First-principles data

BiCu(CO3)2 (space group P21/c) by r²SCAN+rVV10 => volume of the conventional unit cell 246.8 Å³, number of atoms in the cell 20
hexagonal Ta4Ba3O12 (space group P-6m2, hexagonal) by r2SCAN meta-GGA => volume of the conventional unit cell (Z = 1) 289.0 Å³
Mg4PdGa (space group I422) by r2SCAN meta-GGA => volume of the conventional unit cell (12 atoms) 229.9 Å³
orthorhombic PdMgCa (space group Pnma, orthorhombic) by r2SCAN meta-GGA => volume of the conventional unit cell (12 atoms) 268.3 Å³
monoclinic Sc3PO2 (space group C2/c, monoclinic) by MACE-MPA-0 (machine-learned potential) => volume of the conventional unit cell (Z = 4) 319.6 Å³, volume per atom 13.32 Å³
Pd6Al5 (space group Immm) by MEAM (force field) => volume of the conventional unit cell 307.6 Å³, number of atoms in the cell 22, volume per atom 13.98 Å³
NiAs-type MgSe (space group P63/mmc) by GGA-PBEsol => volume of the conventional unit cell (Z = 2) 81.25 Å³
monoclinic AuNaS3 (space group C2/c, monoclinic) by PET-OMat-S (machine-learned potential) => volume of the conventional unit cell (20 atoms) 513.5 Å³
orthorhombic Ag2CaGeO4 (space group I222, orthorhombic) by GGA-PBEsol => volume of the conventional unit cell 221.3 Å³, number of atoms in the cell 16, volume per atom 13.83 Å³
hexagonal Zr3Mg2Sb3 (space group P63/mcm, hexagonal) by r²SCAN+rVV10 => volume of the conventional unit cell 350.1 Å³, number of atoms in the cell 16
tetragonal Pt3Pd3La4Y2 (space group I4/mmm, tetragonal) by PET-MAD-S 1.6 (machine-learned potential) => volume of the conventional unit cell 551.5 Å³, number of formula units Z 2
orthorhombic AgIr2La2 (space group Immm, orthorhombic) by r2SCAN meta-GGA => volume of the conventional unit cell (10 atoms) 227.9 Å³, volume per atom 22.79 Å³
trigonal selenium (space group P3221, trigonal) by MACE-MPA-0+D3(BJ) (machine-learned potential) (remark: doubtful: it relaxed to a cell whose proportions differ from the given one's by over 8%) => volume of the conventional unit cell 86.17 Å³, number of atoms in the cell 3
orthorhombic CdLuCsTe3 (space group Cmcm, orthorhombic) by r2SCAN meta-GGA => volume of the conventional unit cell 900.7 Å³, number of atoms in the cell 24
monoclinic CrIn36Zn3N40 (space group Pm, monoclinic) by r2SCAN meta-GGA => volume of the conventional unit cell 1226 Å³, number of formula units Z 1
RbY21Ni14Si14Cl14 (space group P-3) by r²SCAN+rVV10 => volume of the conventional unit cell 1498 Å³, number of atoms in the cell 64
hexagonal Co6VGe3Si3 (space group P6mm, hexagonal) by GGA-PBEsol => volume of the conventional unit cell 153.3 Å³, number of atoms in the cell 13
C12H10Cl2HgN2O4 (space group P-1) by r²SCAN+D3(BJ) => volume of the conventional unit cell 341.3 Å³, number of atoms in the cell 31
bytízite (Cu3SbSe3) by r²SCANh => volume of the conventional unit cell 582.4 Å³, number of atoms in the cell 28
Sn4Ge2Si3C3 (space group P1) by GGA-PBEsol (remark: doubtful: it relaxed to a cell whose proportions differ from the given one's by over 8%) => volume of the conventional unit cell (12 atoms) 233.8 Å³, volume per atom 19.49 Å³
Hf3NiPt2 (space group Cmcm) by r2SCAN meta-GGA => volume of the conventional unit cell 427.4 Å³, number of formula units Z 4
monoclinic V2Zn2Cu3CsO10Cl (space group C2, monoclinic) by r2SCAN meta-GGA => volume of the conventional unit cell 591.3 Å³, number of formula units Z 2, volume per atom 15.56 Å³
monoclinic CdAg2SiSe2Te2 (space group C2, monoclinic) by DFT-LDA => volume of the conventional unit cell (Z = 2) 428.9 Å³
orthorhombic Bi2SiO4S (space group Pca21, orthorhombic) by HSE06 hybrid DFT => volume of the conventional unit cell 546.6 Å³, number of atoms in the cell 32